Simulation summary

Fe3Pd (space group Cmmm) / RPA@PBEsol (remark: doubtful: it includes the strain energy of another functional's geometry) / formation energy from the elements -0.02 eV/atom
NaAgI6 (space group P-1), +0.75% biaxial strain in the (001) plane / MS-PBEl / electron effective mass 1.21 m0